- In4NSb3 [#160]: r2SCAN+SOC unit cell volume (hexagonal axes, 24 atoms) 719.9 Å³
- CdBaNH [#186]: r2SCAN+D3(BJ) unit cell volume (Z = 2) 149.5 Å³
- alpha-KHF2 [#140]: vdW-DF3-opt2 unit cell volume (16 atoms) 212.3 Å³
- ZnCd3SeTe3 [#156]: r2SCAN unit cell volume (8 atoms) 253.7 Å³
- Sc6Se5 [C2/m]: r2SCAN unit cell volume 467.9 Å³, number of formula units Z 2, volume per atom 21.27 Å³
- PbSnZnRh4Fe [#119]: r2SCAN unit cell volume 491.4 Å³, number of atoms in the cell 32
- Ni3CN [#63]: SevenNet-0 (machine-learned potential) unit cell volume 176.8 Å³, number of atoms in the cell 20, volume per atom 8.839 Å³
- NbHf7N8 [#12]: SevenNet-l3i5 (machine-learned potential) unit cell volume 371.5 Å³, number of atoms in the cell 32